Computed values

| Crystal | Space group | Functional | Remark | Result |
|---|---|---|---|---|
| titanium indium boride (Ti₅In₂B₈) | P-6m2 | DFT (r2SCAN) | - | volume of the unit cell (15 atoms) 164.4 Å³; volume per atom 10.96 Å³ |
| AlB2 | P6/mmm | PET-OMAD-S (machine-learned potential) | - | volume of the conventional unit cell (3 atoms) 25.37 Å³; volume per atom 8.456 Å³ |
| titanium selenide (Ti₃Se) | Cmcm | DFT (r2SCAN) | - | unit-cell volume (Z = 4) 260.5 Å³ |
| magnesium zinc lead arsenide (MgZnPb₂As₄) | I-4 | vdW-DF2 | - | cell volume V 504.7 Å³; number of formula units Z 2 |
| Mn-Fe-Ni compound Mn₆FeNi | Pm-3 | SevenNet-l3i5 (machine-learned potential) | - | volume of the conventional unit cell 90.40 Å³; number of formula units Z 1 |
| LiCu8 | I4/mmm | hybrid DFT (HSE06) | - | cell volume 216.9 Å³; number of atoms in the cell 18; volume per atom 12.05 Å³ |
| MnP-type iron monoarsenide | Pnma | DFT (r2SCAN) | - | cell volume 112.1 Å³; number of atoms in the cell 8 |
| Ta-Ti-Nb-Mo compound TaTiNbMo₃ | P2/m | DFT (PBEsol) | - | unit cell volume 192.6 Å³; number of formula units Z 2 |
| lanthanum copper tin selenide (La₃CuSnSe₇) | P6₃ | hybrid DFT (HSE06) | - | volume of the unit cell (Z = 2) 635.6 Å³; volume per atom 26.48 Å³ |
| ordered Si₀.₅Ge₀.₅ | Cm | GFN1-xTB (tight binding) | - | unit-cell volume 277.1 Å³; number of atoms in the cell 12 |
| Ti2MoC3 | Pnma | DFT (r2SCAN) | - | unit-cell volume 243.6 Å³; number of atoms in the cell 24 |
| RbLiZnF6 | P312 | DFT (r2SCAN) | - | cell volume V 138.7 Å³; number of formula units Z 1; volume per atom 15.42 Å³ |
| sodium cadmium oxide (Na₂CdO₂) | I4/mmm | r²SCAN+rVV10 | - | unit-cell volume (Z = 2) 149.4 Å³; volume per atom 14.94 Å³ |
| Pt-In-Sn compound Pt₃In₂Sn | Cmcm | DFT (r2SCAN) | - | unit-cell volume (Z = 4) 486.7 Å³ |
| hexagonal gadox | P-3m1 | r²SCAN+rVV10 | - | unit cell volume 84.90 Å³; number of formula units Z 1 |
| gallium sulfide (GaS₂) | P-1 | rev-vdW-DF2 | - | unit-cell volume 132.8 Å³; number of formula units Z 2 |
| Y₄P₃Se | I4/mmm | DFT (r2SCAN) | - | unit cell volume (16 atoms) 369.4 Å³ |
| rock-salt niobium(IV) carbide | - | MS-PBEl | - | cell volume V (8 atoms) 89.53 Å³ |
| Ba-Sr-In compound Ba₃Sr₁₂In | P4/mmm | DFT (r2SCAN) | - | unit cell volume 865.3 Å³; number of atoms in the cell 16 |
| Sc₆Se₂S₃ | C2/m | DFT (r2SCAN) | - | cell volume V (22 atoms) 435.8 Å³ |
| rubidium sodium iridium oxide (Rb₃NaIrO₄) | C2/c | DFT (r2SCAN) | - | volume of the unit cell (Z = 4) 748.4 Å³ |
| Ge₄SSe₂Te | Pm | rev-vdW-DF2 | - | volume of the unit cell 194.2 Å³; number of formula units Z 1; volume per atom 24.27 Å³ |
| MgAu2SnTe4 | I-4 | DFT (PBEsol) | - | cell volume V (Z = 2) 516.0 Å³ |
| Ni-Sn-In compound Ni₄Sn₃In | Cm | SevenNet-0 (machine-learned potential) | - | unit-cell volume (16 atoms) 279.6 Å³ |
| Mn-Fe-Ni compound MnFeNi₂ | Pmmm | SevenNet-0 (machine-learned potential) | not the ground state | volume of the conventional unit cell (Z = 1) 45.57 Å³ |
| cesium lithium tin nitride (CsLiSnN₂) | P-4m2 | DFT (PBEsol) | - | unit cell volume (Z = 1) 94.99 Å³ |
| Cu2InGaSe4 | I-42m | optB88-vdW | - | cell volume V 390.1 Å³; number of formula units Z 2 |
| copper technetium oxide (CuTc₂O₈) | P-1 | r²SCAN+rVV10 | - | unit cell volume (Z = 1) 155.5 Å³ |
| NaCl-type cadmium(II) sulfide | - | DFT (r2SCAN) | - | volume of the conventional unit cell 161.8 Å³; number of formula units Z 4; volume per atom 20.22 Å³ |
| ZrAgZnIn | Cmm2 | DFT (PBEsol) | - | unit-cell volume 146.2 Å³; number of formula units Z 2 |
| Cd8S3Se3Te2 | P4mm | DFT-LDA | - | unit cell volume 359.6 Å³; number of formula units Z 1 |
| CCl3F3Si | C2/m | r²SCAN+D3(BJ) | - | unit cell volume (Z = 4) 662.7 Å³; volume per atom 20.71 Å³ |